When Cs2Li2Hg3S5 [Cm] is calculated with HSE06, the computed minimum direct band gap is 1.88 eV.